## rhombohedral yttrium plutonium oxide (Y<sub>6</sub>PuO<sub>12</sub>) (R-3, #148)
r2SCAN+U results
unit cell volume (hexagonal axes): 797.4 Å³
number of formula units Z: 3

## K2InBO4 (F-43m)
PET-MAD-S 1.6 (machine-learned potential) results
unit cell volume: 505.4 Å³
number of atoms in the cell: 32

## rhombohedral barium zinc silicide (BaZn<sub>3</sub>Si) (R3m, #160)
DFT (LDA) results
volume of the unit cell (hexagonal axes): 317.4 Å³
number of atoms in the cell: 15

## Ga4NSb2As (I-42m)
MS-B86bl results
unit-cell volume: 358.9 Å³
number of atoms in the cell: 16

## orthorhombic Rb<sub>2</sub>GeO<sub>3</sub> (Cmc2<sub>1</sub>, #36)
r2SCAN+U results
unit-cell volume (24 atoms): 483.1 Å³
volume per atom: 20.13 Å³

## FeNi5Pt (Imm2)
DFT-PBEsol results
unit cell volume: 158.0 Å³
number of atoms in the cell: 14

## beta-tin Si (I4<sub>1</sub>/amd, #141)
DFT-PBEsol results
unit cell volume (4 atoms): 60.14 Å³

## tetragonal Mg-La-In compound Mg<sub>4</sub>LaIn<sub>3</sub> (P4/mmm, #123)
DFT-PBEsol results
volume of the unit cell (8 atoms): 205.8 Å³
volume per atom: 25.73 Å³

## orthorhombic Al<sub>3</sub>PAsSb (Imm2, #44)
DFT-r2SCAN results
unit-cell volume (12 atoms): 288.8 Å³
volume per atom: 24.06 Å³

## MgO (Fm-3m)
r2SCAN-L results
unit cell volume: 73.79 Å³
number of formula units Z: 4

## monoclinic Mg<sub>2</sub>TiSiO<sub>6</sub> (Cm, #8)
DFT-PBEsol results
volume of the unit cell: 216.4 Å³
number of formula units Z: 2

## HfZrAg (P4/mmm)
DFT-r2SCAN results
unit cell volume: 124.9 Å³
number of atoms in the cell: 6
volume per atom: 20.82 Å³

## monoclinic hafnium molybdenum oxide (HfMo<sub>2</sub>O<sub>5</sub>) (C2/c, #15)
DFT-r2SCAN results
unit-cell volume (32 atoms): 368.3 Å³
volume per atom: 11.51 Å³

## rock salt CsH (Fm-3m, #225)
MACE-MPA-0 (a learned potential that was trained on PBE), at its own relaxed structure and not DFT's results
volume of the unit cell: 255.6 Å³
number of atoms in the cell: 8

## rhombohedral C (R-3m, #166)
DFT (LDA) results
volume of the conventional unit cell (hexagonal axes, 12 atoms): 106.9 Å³
volume per atom: 8.907 Å³

## rhombohedral Ba<sub>4</sub>N<sub>2</sub>HBr (R-3m, #166)
r2SCAN+D3(BJ)-ATM results
volume of the unit cell (hexagonal axes, Z = 3): 630.5 Å³